Calculated properties

Al2Ag2Te3S (space group #5) by r²SCAN+rVV10 => mean atomic volume 27.6 Å³ per atom
Nb4HfO8 (space group #64) by DFT-r2SCAN => mean atomic volume 12.3 Å³ per atom